Calculated properties

r2SCAN meta-GGA run on AgGa5Al4 in #12 finished: mean Ag Bader volume = 22.7 Å3, mean Ga Bader volume = 21.2 Å3, mean Al Bader volume = 13.3 Å3
HSE06 hybrid DFT run on NaNiZr2F11 in #12 finished: theoretical bandgap = 6.55 eV
r2SCAN meta-GGA run on Ca3Au2Sn2 in #12 finished: plasma energy ħω_p = 3.36 eV, Fermi-surface rms average of v_F = 6.24 ×10⁵ m/s, bulk resistivity × electron mean free path = 28.1 ×10⁻¹⁶ Ω m², minimum unscreened plasma frequency = 2.18 eV, largest principal plasma frequency = 4.69 eV, product of resistivity and electron mean free path along the most favourable axis = 14.2 ×10⁻¹⁶ Ω m²
r2SCAN meta-GGA run on Pd3Pt2Bi2 in #12 finished: volume-specific absorption cross-section σ_abs/V of a small sphere in H₂O (400–700 nm) = 16 μm²/μm³, volume-specific absorption cross-section σ_abs/V of a small sphere in H₂O (700–1350 nm) = 4.3 μm²/μm³
PET-OMAD-S+D3(BJ) (machine-learned potential) run on La3ScS6 in #156 finished: isotropic shear modulus μ (Hill approximation) = 15.90 GPa, Hill Young's modulus E_H = 44.08 GPa, second-order elastic constant C11 = 90.82 GPa, second-order elastic constant C12 = 65.27 GPa, second-order elastic constant C13 = 56.43 GPa, second-order elastic constant C33 = 64.69 GPa
r2SCAN+U run on YCr0.75P0.25O4 in #98, random alloy finished: ΔH_mix = 3.3 meV per atom, regular-solution interaction parameter = 0.107 eV per shared site, total spin moment per atom = 0.12 μB/atom, volumetric mass density = 4.29 g/cm^3, relative volume of mixing ΔV_mix/V_Vegard = 0.1 %
r2SCAN meta-GGA run on Sr2Pd4GaSi3 in P-4m2 finished: position of the reflectivity dip = 670 nm, reflectivity at the dip = 68 %
r2SCAN+rVV10 shifted to the HSE06 gap run on LaAgSnSe3 in #63 finished: refractive index along the a axis at 589 nm = 4.17, index of refraction for b-polarized light (589 nm) = 4.01, index of refraction for c-polarized light (589 nm) = 3.50